First-principles data

r2SCAN+rVV10 predicts that Hf3WS6Se2 (C2/m) has a conventional cell volume (Z = 2) of 522.4 Å³.
r²SCAN predicts that MnVN2 (P4/mmm) has a conventional cell volume of 36.32 Å³ and a number of formula units Z of 1.
r2SCAN+rVV10 predicts that ZnBe3Se4 (I-42m) has a conventional cell volume (Z = 2) of 292.8 Å³ and a volume per atom of 18.30 Å³.
GGA-PBEsol predicts that Zr3Au2In (P4/mmm) has a conventional cell volume of 118.2 Å³ and a number of atoms in the cell of 6.
PET-MAD-S 1.6 (machine-learned potential) predicts that SnC3Si (R3m) has a conventional cell volume (hexagonal axes) of 354.2 Å³ and a number of formula units Z of 6.
r2SCAN+U predicts that pyrochlore Y2Hf2O7 (Fd-3m) has a conventional cell volume (Z = 8) of 1144 Å³.
r²SCAN predicts that Zr4C2SbAs (P-6m2) has a conventional cell volume of 137.9 Å³ and a number of atoms in the cell of 8.
LDA gives CsZn2GaSe4 (I222) a conventional cell volume of 449.0 Å³ and a number of formula units Z of 2.
MACE-MPA-0 (machine-learned potential) predicts that In2AlP3 (I4/mmm) has a conventional cell volume of 233.9 Å³ and a number of formula units Z of 2.
r2SCAN+rVV10 gives Ta4N5 (I4/m) a conventional cell volume (Z = 2) of 199.8 Å³ and a volume per atom of 11.10 Å³.
BEEF-vdW gives SrPtGa (P2_13) a conventional cell volume (12 atoms) of 316.6 Å³.
vdW-DF3-opt1 predicts that Ca2SnO4 (calcium orthostannate) (Pbam) has a conventional cell volume (Z = 2) of 181.5 Å³.
PBEsol+U predicts that Pb2TiSnO6 (P4/mmm) has a conventional cell volume (10 atoms) of 128.9 Å³.
r2SCAN+D3(BJ)-ATM predicts that Li2PdF3Cl (Amm2) has a conventional cell volume of 193.3 Å³, a number of formula units Z of 2 and a volume per atom of 13.80 Å³.
GGA-PBEsol gives CaLa3Au2Si2 (P1) a conventional cell volume (Z = 2) of 410.9 Å³.
r2SCAN+U gives ScV3O9 (C2/c) a conventional cell volume (Z = 4) of 855.9 Å³.
r2SCAN+D3(BJ) predicts that SnGeSSe3 (P2_1/m) has a conventional cell volume of 286.2 Å³, a number of formula units Z of 2 and a volume per atom of 23.85 Å³.
r2SCAN+U+rVV10 predicts that FeF2 (ferrous fluoride) (P-3m1) has a conventional cell volume of 142.8 Å³ and a number of atoms in the cell of 12.
GGA-PBEsol predicts that RuZn3Cd3 (C2/m) has a conventional cell volume (14 atoms) of 244.2 Å³.
r²SCAN predicts that Co6PdPt (P4/mmm) has a conventional cell volume of 96.64 Å³ and a number of atoms in the cell of 8.
r²SCAN gives NaAlSi (P4/nmm) a conventional cell volume (Z = 2) of 123.6 Å³.
r²SCAN predicts that Ba2Rh5B4 (C2/m) has a conventional cell volume (22 atoms) of 366.3 Å³ and a volume per atom of 16.65 Å³.
SevenNet-0 (machine-learned potential) predicts that CsFeS2 (Immm) has a conventional cell volume of 471.7 Å³, a number of atoms in the cell of 16 and a volume per atom of 29.48 Å³.
r²SCAN predicts that Ti3Ta3C4Si2 (P3m1) has a conventional cell volume (12 atoms) of 149.3 Å³.